Calculated properties

At the r2SCAN level, tetragonal La₂Pt₄Zn₃Ga (P4̄m2, #115) shows a La 5d partial density of states at the Fermi level per eV per La atom of 0.80, a La 4f partial density of states at the Fermi level per eV per La atom of 0.10, a Pt 5d partial density of states at the Fermi level per eV per Pt atom of 0.19, a Zn 3d partial density of states at the Fermi level per eV per Zn atom of 0.011, a Ga 4s partial density of states at the Fermi level per eV per Ga atom of 0.069 and a Ga 4p partial density of states at the Fermi level per eV per Ga atom of 0.69.

At the r2SCAN level, monoclinic CaMg₃Zn (P2₁/m, #11) shows a Ca 3d partial density of states at the Fermi level per eV per Ca atom of 0.68 and a Zn 3d partial density of states at the Fermi level per eV per Zn atom of 0.004.